Simulation summary

At the DFT-r2SCAN level, SrZnTi₂O₆ in C2/c, no. 15 shows a quadrupole coupling size (Zn) of 15.0 MHz, a highest NQR line (Zn) of 4.34 MHz, a field gradient Vzz (Ti) of -2.12 ×10²¹ V/m², a field gradient's asymmetry (Ti) of 0.23, a quadrupole coupling size (Ti) of 12.7 MHz and a highest NQR line (Ti) of 2.70 MHz.
At the DFT-r2SCAN level, PdPtCuGa in Pmmm, no. 47 shows a quadrupole coupling size (Cu) of 18.1 MHz, a highest NQR line (Cu) of 9.14 MHz, a field gradient Vzz (Ga) of 1.91 ×10²¹ V/m², a field gradient's asymmetry (Ga) of 0.17, a quadrupole coupling size (Ga) of 7.88 MHz and a highest NQR line (Ga) of 3.96 MHz.
According to DFT-r2SCAN, LaMnAs₂ in P4/nmm, no. 129 has a quadrupole coupling size (Mn) of 8.16 MHz and a highest NQR line (Mn) of 2.40 MHz.
At the DFT-r2SCAN level, La₂MgSn in P4/mmm, no. 123 shows a quadrupole coupling size (Mg) of 4.87 MHz, a highest NQR line (Mg) of 1.46 MHz, a field gradient Vzz (Sn) of -9.99 ×10²¹ V/m² and a field gradient's asymmetry (Sn) of 0.00.
According to DFT-r2SCAN, Pd₅AlSb in P4/mmm, no. 123 has a quadrupole coupling size (Sb) of 25.3 MHz and a highest NQR line (Sb) of 7.59 MHz.
At the DFT-r2SCAN level, La2NiAuC in P4/mmm shows a quadrupole coupling size (Ni) of 21.5 MHz, a highest NQR line (Ni) of 10.7 MHz, a field gradient Vzz (C) of -2.85 ×10²¹ V/m² and a field gradient's asymmetry (C) of 0.00.
According to DFT-r2SCAN, Au₁₂Zn₆Ge in R3̄, no. 148 has a quadrupole coupling size (Ge) of 13.8 MHz and a highest NQR line (Ge) of 2.30 MHz.
According to DFT-r2SCAN, Sc₂ZrCu in P4/mmm, no. 123 has a quadrupole coupling size (Zr) of 5.63 MHz, a highest NQR line (Zr) of 1.69 MHz, a field gradient Vzz (Cu) of -1.34 ×10²¹ V/m², a field gradient's asymmetry (Cu) of 0.00, a quadrupole coupling size (Cu) of 7.11 MHz and a highest NQR line (Cu) of 3.55 MHz.
At the DFT-r2SCAN level, ScPd₄Au₃ in I4/mmm, no. 139 shows a quadrupole coupling size (Pd) of 83.6 MHz and a highest NQR line (Pd) of 24.7 MHz.
According to DFT-r2SCAN, Ca₃Pd₄Al₄ in I4̄3m, no. 217 has a quadrupole coupling size (Pd) of 97.3 MHz, a highest NQR line (Pd) of 29.2 MHz, a field gradient Vzz (Al) of -0.39 ×10²¹ V/m², a field gradient's asymmetry (Al) of 0.00, a quadrupole coupling size (Al) of 1.38 MHz and a highest NQR line (Al) of 0.414 MHz.
At the DFT-r2SCAN level, Ag3ReCl2F6 in C2/m shows a quadrupole coupling size (Cl) of 16.9 MHz and a highest NQR line (Cl) of 9.59 MHz.
According to r2SCAN+rVV10, Ba₂Pd₂Bi in C2/c, no. 15 has a quadrupole coupling size (Pd) of 237 MHz, a highest NQR line (Pd) of 68.6 MHz, a field gradient Vzz (Bi) of 35.6 ×10²¹ V/m², a field gradient's asymmetry (Bi) of 0.41, a quadrupole coupling size (Bi) of 363 MHz and a highest NQR line (Bi) of 59.7 MHz.
According to DFT-r2SCAN, La₂Ni₄AlGe₃ in P4̄m2, no. 115 has a quadrupole coupling size (Al) of 6.74 MHz and a highest NQR line (Al) of 2.02 MHz.
According to DFT-r2SCAN, RbKTl₂O₂ in Cm, no. 8 has a quadrupole coupling size (K) of 1.36 MHz and a highest NQR line (K) of 0.682 MHz.
According to DFT-r2SCAN, Sc₄NiCu₂Al in R3̄m, no. 166 has a quadrupole coupling size (Cu) of 1.63 MHz, a highest NQR line (Cu) of 0.814 MHz, a field gradient Vzz (Al) of -0.77 ×10²¹ V/m², a field gradient's asymmetry (Al) of 0.00, a quadrupole coupling size (Al) of 2.72 MHz and a highest NQR line (Al) of 0.815 MHz.
At the DFT-r2SCAN level, CrMnGa in I4mm, no. 107 shows a quadrupole coupling size (Mn) of 7.59 MHz, a highest NQR line (Mn) of 2.28 MHz, a field gradient Vzz (Ga) of -2.26 ×10²¹ V/m², a field gradient's asymmetry (Ga) of 0.00, a quadrupole coupling size (Ga) of 9.36 MHz and a highest NQR line (Ga) of 4.68 MHz.
According to DFT-r2SCAN, Mg₂PtZn in Cmcm, no. 63 has a quadrupole coupling size (Zn) of 31.4 MHz and a highest NQR line (Zn) of 8.94 MHz.
According to DFT-r2SCAN, CrCo₃Ni₄ in I4/mmm, no. 139 has a quadrupole coupling size (Ni) of 4.83 MHz and a highest NQR line (Ni) of 2.57 MHz.
At the DFT-r2SCAN level, Mg₂ZrNi in P4mm, no. 99 shows a quadrupole coupling size (Ni) of 2.92 MHz and a highest NQR line (Ni) of 1.46 MHz.
According to r2SCAN+rVV10, BiIn2GaS6 in C2/c has a quadrupole coupling size (In) of 205 MHz, a highest NQR line (In) of 33.3 MHz, a field gradient Vzz (Ga) of -6.65 ×10²¹ V/m², a field gradient's asymmetry (Ga) of 0.35, a quadrupole coupling size (Ga) of 27.5 MHz and a highest NQR line (Ga) of 14.0 MHz.
At the r2SCAN+rVV10 level, LaMgSnBi in Pmmm, no. 47 shows a quadrupole coupling size (Mg) of 3.40 MHz, a highest NQR line (Mg) of 0.930 MHz, a field gradient Vzz (Sn) of 21.2 ×10²¹ V/m², a field gradient's asymmetry (Sn) of 0.91, a field gradient Vzz (Bi) of 56.0 ×10²¹ V/m² and a field gradient's asymmetry (Bi) of 0.59.
At the DFT-r2SCAN level, thermessaite (K₂Al(SO₄)F₃) shows a quadrupole coupling size (Al) of 8.81 MHz, a highest NQR line (Al) of 2.55 MHz, a field gradient Vzz (S) of 3.64 ×10²¹ V/m², a field gradient's asymmetry (S) of 0.92, a quadrupole coupling size (S) of 6.11 MHz and a highest NQR line (S) of 3.46 MHz.
According to r2SCAN+rVV10, TlCdPaBr₆ in P3̄1c, no. 163 has a quadrupole coupling size (Br) of 95.3 MHz and a highest NQR line (Br) of 52.7 MHz.
According to r2SCAN+U, Be₃Mn₄Si₃O₁₂S in P4̄3n, no. 218 has a quadrupole coupling size (Mn) of 10.6 MHz, a highest NQR line (Mn) of 3.18 MHz, a field gradient Vzz (Si) of 0.35 ×10²¹ V/m², a field gradient's asymmetry (Si) of 0.00, a field gradient Vzz (O) of -4.75 ×10²¹ V/m² and a field gradient's asymmetry (O) of 0.94.
According to r2SCAN+rVV10, CaIn2Bi5 in I4/mmm has a quadrupole coupling size (In) of 38.5 MHz and a highest NQR line (In) of 6.10 MHz.
According to DFT-r2SCAN, Li₂Zn(CO₃)₂ in R3̄, no. 148 has a quadrupole coupling size (Zn) of 4.31 MHz, a highest NQR line (Zn) of 1.29 MHz, a field gradient Vzz (C) of 3.08 ×10²¹ V/m², a field gradient's asymmetry (C) of 0.00, a field gradient Vzz (O) of 12.4 ×10²¹ V/m² and a field gradient's asymmetry (O) of 0.98.
At the DFT-r2SCAN level, V2Rh3Cu in Cmmm shows a quadrupole coupling size (Cu) of 9.54 MHz and a highest NQR line (Cu) of 5.46 MHz.
According to DFT-r2SCAN, Sc3CuS in Cmcm has a quadrupole coupling size (S) of 0.802 MHz and a highest NQR line (S) of 0.401 MHz.
At the DFT-r2SCAN level, ScInGe in Cmcm, no. 63 shows a quadrupole coupling size (In) of 183 MHz, a highest NQR line (In) of 29.4 MHz, a field gradient Vzz (Ge) of -5.32 ×10²¹ V/m², a field gradient's asymmetry (Ge) of 0.13, a quadrupole coupling size (Ge) of 25.2 MHz and a highest NQR line (Ge) of 4.19 MHz.
According to DFT-r2SCAN, ZrTi₃In₃ in P6₃/m, no. 176 has a quadrupole coupling size (Ti) of 15.4 MHz, a highest NQR line (Ti) of 3.16 MHz, a field gradient Vzz (In) of 4.75 ×10²¹ V/m², a field gradient's asymmetry (In) of 0.09, a quadrupole coupling size (In) of 88.6 MHz and a highest NQR line (In) of 14.8 MHz.
At the DFT-r2SCAN level, TaNi₉Al₂ in P4/mmm, no. 123 shows a quadrupole coupling size (Al) of 0.156 MHz and a highest NQR line (Al) of 0.047 MHz.
At the r2SCAN+rVV10 level, InSbSe₃ in Pnma, no. 62 shows a quadrupole coupling size (Sb) of 238 MHz and a highest NQR line (Sb) of 71.2 MHz.